DFT results

crystal	space group	system	theory	result
In₈ZnLa₂	P4/mmm, tetragonal	-	r2SCAN	Zn–In nearest-neighbor distance 2.86 Å; shortest In–In distance 3.04 Å; La–In nearest-neighbor distance 3.32 Å
K3NiO2	P42/mnm	(100) surface, 6.0 Å film	r2SCAN	surface ionization potential 1.77 eV
BiSb₃STe₅	Pm, monoclinic	-	MACE-MPA-0+D3(BJ) (machine-learned potential)	softest optical mode frequency at q = 0 (negative if unstable) 40.79 cm⁻¹
MnMgO₄	C222₁, orthorhombic	-	r2SCAN+U	relative change in magnetic moment per unit volumetric strain, (dM/M)/(dV/V) -0.05; modulus of hydrostatic compression 63.7 GPa
BiSnAg₂	Pbcm, orthorhombic	-	r2SCAN+rVV10	R(450 nm) 75 %; R(550 nm) 77 %; R(633 nm) 79 %; R(650 nm) 79 %
lithium hydroxide	P4/nmm, tetragonal	-	r2SCAN+rVV10	ratio of bulk modulus to shear modulus 2.09; compressional wave velocity 5.18 km s⁻¹; shear wave velocity 2.80 km s⁻¹; Debye sound velocity vD 3.13 km s⁻¹; Debye temperature (ΘD) 456 K; amorphous limit of the lattice thermal conductivity 1.4 W m⁻¹ K⁻¹
InNi₂Mg₆	Immm, orthorhombic	-	r2SCAN	ΔHf -0.11 eV atom⁻¹
BaIrInGe	P4/nmm	-	r2SCAN	imaginary part of the dielectric constant due to interband transitions at 0.5 eV 26; imaginary part of the dielectric constant due to interband transitions at 0.75 eV 29; imaginary part of the dielectric constant due to interband transitions at 1 eV 23; imaginary part of the dielectric constant due to interband transitions at 1.25 eV 18; imaginary part of the dielectric constant due to interband transitions at 1.5 eV 17; imaginary part of the dielectric constant due to interband transitions at 2 eV 11
Nb5SnGe2	I4/mcm	-	r2SCAN	free-carrier plasma energy without interband screening 3.65 eV; smallest principal value of unscreened ħω_p 3.40 eV; lowest-energy plasmon 19.44 eV; solar absorptance of an opaque sample 44 %; visible transmittance T_vis at a film thickness of 10 nm 26 %; hyperbolic spectral bandwidth Δ(ħω) 0.00 eV
HgMnF6	C2/m	-	LDA	largest on-site spin moment 2.341 Bohr magnetons
rutile zinc fluoride	-	-	r2SCAN	me* (DOS) 0.45 m₀; electron effective density of states (Nc) at room temperature 7.6e+18 cm^-3; effective hole mass 2.8 m₀; density of states effective mass of holes 4.7 m₀; effective density of states in the valence band at room temperature 2.5e+20 cm^-3; energy separation between the two highest valence bands 0.00 eV
Ba3AlSb2O9	P-3m1	-	r2SCAN	elastic modulus c11 291 GPa; elastic modulus c12 93.6 GPa; elastic modulus c13 79.2 GPa; elastic modulus c33 308 GPa; elastic modulus c44 85.4 GPa; elastic modulus c14 20.8 GPa
ZnGd₂Sb₄	P4̄m2, tetragonal	-	r2SCAN+rVV10	Gd 5d partial density of states at the Fermi level per eV per Gd atom 0.19; Gd 4f partial density of states at the Fermi level per eV per Gd atom 0.054; Zn 3d partial density of states at the Fermi level per eV per Zn atom 0.011; Sb 5s partial density of states at the Fermi level per eV per Sb atom 0.024; Sb 5p partial density of states at the Fermi level per eV per Sb atom 0.36
BaTe₃(001)/InP(100) interface	-	-	r2SCAN+rVV10	shortest nearest-neighbour distance across the interface 2.47 Å
InAgBaGe₂	I4̄m2, tetragonal	-	r2SCAN	Ba 5p orbital occupancy per atom 6.0; Ba 5p-band center vs. EF (occupied states) -14.07 eV; Ag 4d orbital occupancy per atom 9.8; Ag 4d-band center vs. EF (occupied states) -5.09 eV; In 5s orbital occupancy per atom 1.2; In 5s-band center vs. EF (occupied states) -6.08 eV
MgSr₂H₆	P3̄m1, trigonal	uniaxially strained by -1% along [112̄0]	PET-MAD-S 1.6+D3(BJ) (machine-learned potential)	volume 11.8 Å³/atom